{"compound": "Cu2ZrTe2Se", "space_group": "C2/m", "method": "r²SCAN", "effective mass of holes in the b direction [m_e]": 0.15, "valence-band hole effective mass at an angle of 11° to c [m_e]": 0.86, "hole effective mass at 11 degrees from the direction perpendicular to the bc plane [m_e]": 1.5}
{"compound": "Ca2NiTa2O8", "space_group": "C2/c", "method": "r²SCAN+U", "hole effective mass at 15 degrees from the direction perpendicular to the ab plane [m_e]": 2.3, "effective hole mass along a direction 15° from the a axis [m_e]": 6.3, "effective mass of holes in the b direction [m_e]": 17}
{"compound": "Hg3Te2I2", "space_group": "C2/c", "method": "r²SCAN+rVV10", "hole effective mass at 16 degrees from the direction perpendicular to the ab plane [m_e]": 1.9, "effective hole mass along a direction 16° from the a axis [m_e]": 2.8, "effective mass of holes in the b direction [m_e]": 3.0}
{"compound": "Na2TlGdI6", "space_group": "C2", "method": "r²SCAN+rVV10", "hole effective mass at 15 degrees from the direction perpendicular to the ab plane [m_e]": 1.0, "effective mass of holes in the b direction [m_e]": 1.4, "effective hole mass along a direction 15° from the a axis [m_e]": 2.6}
{"compound": "ScInWO6", "space_group": "P-31c", "method": "r²SCAN", "effective hole mass parallel to the ab plane [m_e]": 9.2, "mh* along c [m_e]": 1.8}
{"compound": "AgSbSe2", "space_group": "C2/c", "method": "r²SCAN", "effective hole mass along a direction 13° from the a axis [m_e]": 0.14, "effective mass of holes in the b direction [m_e]": 0.37, "hole effective mass at 13 degrees from the direction perpendicular to the ab plane [m_e]": 0.69}
{"compound": "C4H14MnN8O6", "space_group": "P-1", "method": "r²SCAN+rVV10", "mh* along c [m_e]": 1.7}
{"compound": "CsTiON", "space_group": "Pca2_1", "method": "r²SCAN", "hole eff. mass (a direction) [m_e]": 1.7, "mh* along c [m_e]": 16}
{"compound": "weberite Na2CuGaF7", "method": "r²SCAN", "effective hole mass along a direction 2° from the a axis [m_e]": 22, "effective mass of holes in the b direction [m_e]": 25}
{"compound": "KThBr5", "space_group": "Cmcm", "method": "r²SCAN+rVV10", "hole eff. mass (a direction) [m_e]": 4.2, "effective mass of holes in the b direction [m_e]": 4.3, "mh* along c [m_e]": 7.6}
{"compound": "TlPbBiCl6", "space_group": "P-31c", "method": "r²SCAN+rVV10", "effective hole mass parallel to the ab plane [m_e]": 0.88, "mh* along c [m_e]": 0.80}
{"compound": "CaHfO3", "space_group": "Imma", "method": "r²SCAN", "hole eff. mass (a direction) [m_e]": 0.88, "mh* along c [m_e]": 1.1, "effective mass of holes in the b direction [m_e]": 2.9}
{"compound": "EuCdB5O10", "space_group": "P2_1/c", "method": "r²SCAN", "hole effective mass at 17 degrees from the direction perpendicular to the ab plane [m_e]": 13, "effective mass of holes in the b direction [m_e]": 18, "effective hole mass along a direction 17° from the a axis [m_e]": 19}
{"compound": "Ca4BiAsO", "space_group": "I4mm", "method": "r²SCAN", "effective hole mass parallel to the ab plane [m_e]": 0.30, "mh* along c [m_e]": 1.7}
{"compound": "SrPtTeO6", "space_group": "P312", "method": "r²SCAN", "effective hole mass parallel to the ab plane [m_e]": 6.5, "mh* along c [m_e]": 4.1}
{"compound": "C18H17N3OS", "space_group": "P-1", "method": "r²SCAN+rVV10", "m*h (21° off [01−1]) [m_e]": 5.0, "m*h (16° off [10−1]) [m_e]": 20}
{"compound": "CsNa2HgF6", "space_group": "C2/m", "method": "r²SCAN", "m*h (7° off [101]) [m_e]": 3.4, "m*h (13° off [10−1]) [m_e]": 46}
{"compound": "Ba10N5Cl4F", "space_group": "R-3m", "method": "r²SCAN+rVV10", "effective hole mass parallel to the ab plane [m_e]": 2.6}
{"compound": "Pm2GeI2", "space_group": "P-3m1", "method": "r²SCAN+rVV10", "effective hole mass parallel to the ab plane [m_e]": 0.72, "mh* along c [m_e]": 7.6}
{"compound": "Cs3FeSe3", "space_group": "Cmce", "method": "r²SCAN+rVV10", "effective mass of holes in the b direction [m_e]": 3.0, "mh* along c [m_e]": 7.8, "hole eff. mass (a direction) [m_e]": 33}
{"compound": "BiF4", "space_group": "I4/mmm", "method": "r²SCAN+rVV10", "effective hole mass parallel to the ab plane [m_e]": 1.2}
{"compound": "Be2MnF6", "space_group": "C2/c", "method": "r²SCAN+U", "effective hole mass along a direction 6° from the a axis [m_e]": 4.7, "effective mass of holes in the b direction [m_e]": 5.7, "hole effective mass at 6 degrees from the direction perpendicular to the ab plane [m_e]": 19}
{"compound": "Cs2Ti(BO3)2", "space_group": "R-3m", "method": "r²SCAN", "effective hole mass parallel to the ab plane [m_e]": 1.1}
{"compound": "Li2CdSiS4", "space_group": "I-4", "method": "r²SCAN", "effective hole mass parallel to the ab plane [m_e]": 2.3, "mh* along c [m_e]": 1.6}
{"compound": "ordered Rb0.5K2.5OCl", "space_group": "Amm2", "method": "r²SCAN+rVV10", "effective mass of holes in the b direction [m_e]": 0.77, "hole eff. mass (a direction) [m_e]": 6.5, "mh* along c [m_e]": 11}
{"compound": "AcGeMoO6", "space_group": "P312", "method": "r²SCAN+U", "effective hole mass parallel to the ab plane [m_e]": 3.2, "mh* along c [m_e]": 8.4}
{"compound": "KPb2CuF8", "space_group": "P-1", "method": "r²SCAN", "m*h (26° off [10−1]) [m_e]": 2.3, "m*h (11° off [101]) [m_e]": 2.7, "effective mass of holes at 8° to the ac-plane normal [m_e]": 10}
{"compound": "Na2Ge2Se5", "space_group": "Pna21", "method": "r²SCAN+rVV10", "mh* along c [m_e]": 1.9, "effective mass of holes in the b direction [m_e]": 1.9, "hole eff. mass (a direction) [m_e]": 17}
{"compound": "La2Mo2O7", "space_group": "I4_1/a", "method": "r²SCAN+U", "effective hole mass parallel to the ab plane [m_e]": 1.5, "mh* along c [m_e]": 3.9}
{"compound": "GdTbZn2As2O2", "space_group": "P4mm", "method": "r²SCAN", "effective hole mass parallel to the ab plane [m_e]": 0.29, "mh* along c [m_e]": 1.9}
{"compound": "FrAgF3", "space_group": "I4/mcm", "method": "r²SCAN", "effective hole mass parallel to the ab plane [m_e]": 0.95, "mh* along c [m_e]": 19}
{"compound": "ordered CsSrSb0.5P0.5", "space_group": "P4mm", "method": "r²SCAN+rVV10", "effective hole mass parallel to the ab plane [m_e]": 1.9, "mh* along c [m_e]": 1.1}